Calculated properties

compound & symmetry & case & theory & remark & result & measured \\
\hline
Li$_2$Te(110) on a cubic GaN(100) substrate, lattice match 2 & - & - & r2SCAN+rVV10 & - & work of separation 1.65 J m-2; smallest cross-interface atomic separation 1.92 angstrom; dipole potential step across the interface 0.0290 eV & - \\
TaBi$_2$CaO$_8$ & Cmmm & - & r2SCAN & metallic, and in good metals electrons carry most of the heat & bulk-to-shear modulus ratio 2.14; longitudinal wave speed c$_L$ 5.60 km s⁻¹; transverse acoustic velocity 3.00 km s⁻¹; mean sound speed 3.35 km s⁻¹; θ$_D$ 416 K; κ$_{ph}$,min 1.1 W/(m K) & - \\
CuPdCs$_2$Cl$_6$ & I4/mmm & - & optPBE-vdW & - & DOS within ~0.4 eV of E$_F$ 0.299 states/eV per atom & - \\
MnTi$_2$ & I4/mmm & - & r2SCAN & - & unscreened free-electron (Drude) plasma energy 3.58 eV; lowest bare plasma energy over all polarisations 3.28 eV; lowest bulk plasmon energy 9.90 eV; opaque-surface solar absorptance α$_{sol}$ 44 %; visible transmittance T$_{vis}$ at a film thickness of 10 nm 15 %; hyperbolic bandwidth 0.00 eV & - \\
SnZr$_2$GeTe$_2$ & P-4m2 & - & r2SCAN & - & modulus of elasticity in shear 59.4 GPa; tensile modulus 146 GPa; transverse contraction ratio 0.23; crystallographic density D$_x$ 7.52 g/cm3; incompressibility K 90.7 GPa; A$_U$ 0.24 & - \\
Nb$_2$CaF$_{11}$ & Ibam & - & r2SCAN & has imaginary modes; may be too low, without LO-TO splitting & high-frequency edge of the phonon DOS 677 cm⁻¹ & - \\
InCuLiF$_6$ & P4$_2$nm & - & r2SCAN & - & formation energy relative to the convex hull 28 meV per atom; cohesive energy (E$_{coh}$) 4.01 eV/atom; crystallographic density D$_x$ 4.70 g/cm3 & - \\
cubic K2PtBr6 & Fm-3m & holes & r2SCAN with spin–orbit coupling & The undoped crystal's own electrons and holes change the coefficient by 10 μV/K or more up to 10¹⁸ per cm³ at 900 K, and the second set's often at heavier doping and lower temperature too. Those values hang on the gap, and on giving electrons and holes the same relaxation time. r2SCAN usually makes a gap too narrow. HSE06 gives these bands a gap of 1.94 eV & S at carrier concentration 1e+18 cm⁻³ and T = 900 K 599 μV/K; S at carrier concentration 1e+19 cm⁻³ and T = 900 K 608 μV/K; S at carrier concentration 1e+20 cm⁻³ and T = 900 K 413 μV/K; S at carrier concentration 1e+21 cm⁻³ and T = 900 K 220 μV/K & - \\
MgMnTe4 & P21/c & - & r2SCAN+rVV10 & - & mean Bader charge on magnesium atoms 1.62 e; mean Bader charge on manganese atoms 0.99 e; mean Bader charge on tellurium atoms -0.65 e & - \\
CrLuBa$_2$O$_6$ & Fm-3m & - & r2SCAN+U & - & effective density of states at the valence band edge at room temperature 6.3e+20 cm^-3; spacing between the uppermost valence band and the next one of like spin 0.36 eV; magnitude of the VBM offset between spin channels 0.39 eV & - \\
Zn3Ir3Co2 & Pmmm & 1 + 1 superlattice & AM05 & - & theoretical E$_{gap}$ 0.0 eV & - \\
AuPdMg & P6$_3$/mmc & - & r2SCAN & - & plasma energy 6.83 eV; rms band velocity at the Fermi level 9.80 ×10⁵ m/s; product of electrical resistivity ρ and carrier mean free path λ 11.0 ×10⁻¹⁶ Ω m²; lowest Drude plasma frequency 5.67 eV; maximum plasma energy ħω_p 7.34 eV; ρλ product along the best axis 9.65 ×10⁻¹⁶ Ω m² & - \\
In$_{13}$Mg$_3$ & Amm2 & - & r2SCAN & - & 5s-projected local density of states at the Fermi level per eV per indium atom 0.12; 5p-projected local density of states at the Fermi level per eV per indium atom 0.30 & - \\
BiSF & Pnma & - & DD-RSH-CAM & - & theoretical E$_{gap}$ 2.8 eV & - \\
GaHg$_2$AgF$_8$ & C2/m & - & HSE06 & - & theoretical E$_{gap}$ 1.7 eV & - \\
perovskite CoNaF$_3$ & - & - & r2SCAN+rVV10 & not the ground state & highest spin magnetic moment among all atomic sites 2.708 Bohr magnetons & ordered moment = 3.4 μB (for Co, 4.2 K) \\